Crystal; Symmetry; Functional; Length of lattice vector a [Å]; Unit-cell edge length b [Å]; c-axis length [Å]; Calculated density [g cm⁻³]; Mean nearest-neighbor separation [Å]; Angle between the a and c axes of the conventional cell [deg]
ordered In0.25Al0.75Sb; Cm; DFT (r2SCAN); 14.70; 4.434; 7.675; 4.605; 2.686; 100.0